DFT results

With PET-MAD-S 1.6 (machine-learned potential), we obtain for hexagonal La2O3 (-3.6% uniaxial strain parallel to [0001]) an isotropic average of the lattice thermal conductivity tensor at room temperature of 4.378 W/m-K, a 300 K lattice thermal conductivity (LTC) transverse to the c axis of 4.286 W/m-K, a c-axis component of the lattice thermal conductivity tensor at room temperature of 4.562 W/m-K and a κl,avg (300 K, no isotope scattering) of 4.380 W/m-K.
Calculations on zinc-blende AsGa (F-43m) (strained +2.25% in shear between [110] and [001]) with PET-OMat-S+D3(BJ) (machine-learned potential) yield an isotropic average of the lattice thermal conductivity tensor at room temperature of 35.38 W/m-K and a κl,avg (300 K, no isotope scattering) of 36.10 W/m-K. In experiments on unstrained AsGa (zincblende, F-43m), the thermal conductivity is 0.455 W/(cm K) (300 K).
With PBEsol, we obtain for zinc-blende BeS an isotropic average of the lattice thermal conductivity tensor at room temperature of 181.6 W/m-K and a κl,avg (300 K, no isotope scattering) of 200.9 W/m-K.
With PET-OMat-S+D3(BJ) (machine-learned potential), we obtain for CdCl2 (R-3m) an isotropic average of the lattice thermal conductivity tensor at room temperature of 2.495 W/m-K, a 300 K lattice thermal conductivity (LTC) transverse to the c axis of 3.271 W/m-K, a c-axis component of the lattice thermal conductivity tensor at room temperature of 0.942 W/m-K and a κl,avg (300 K, no isotope scattering) of 2.513 W/m-K.
With PET-OMat-S (machine-learned potential), we obtain for cubic double perovskite Ba2MgO6W (at p = 2.5 GPa) an isotropic average of the lattice thermal conductivity tensor at room temperature of 7.327 W/m-K and a κl,avg (300 K, no isotope scattering) of 7.399 W/m-K.
Calculations on gahnite (Al2O4Zn) with PBEsol yield an isotropic average of the lattice thermal conductivity tensor at room temperature of 29.32 W/m-K and a κl,avg (300 K, no isotope scattering) of 30.14 W/m-K. In experiments on Al2O4Zn (Fd-3m), the thermal conductivity is 27.3 W/(m K) (ceramic, 97.0% dense, xenon flash).
Calculations on CaLi2O4Si (I-42m) with PET-OMAD-S (machine-learned potential) yield an isotropic average of the lattice thermal conductivity tensor at room temperature of 6.560 W/m-K, a 300 K lattice thermal conductivity (LTC) transverse to the c axis of 7.491 W/m-K, a c-axis component of the lattice thermal conductivity tensor at room temperature of 4.696 W/m-K and a κl,avg (300 K, no isotope scattering) of 6.657 W/m-K.
Calculations on zinc-blende BP (F-43m) (-3% isotropic strain within the (111) plane) with PET-MAD-S 1.6 (machine-learned potential) yield an isotropic average of the lattice thermal conductivity tensor at room temperature of 643.5 W/m-K, a 300 K lattice thermal conductivity (LTC) transverse to the c axis of 658.6 W/m-K, a c-axis component of the lattice thermal conductivity tensor at room temperature of 613.4 W/m-K and a κl,avg (300 K, no isotope scattering) of 728.1 W/m-K. In experiments on unstrained BP (cubic, F-43m), the thermal conductivity is 500 W/(m K) (298 K). In experiments on unstrained BP (zincblende, F-43m), the thermal conductivity is 4.6 W/(cm K).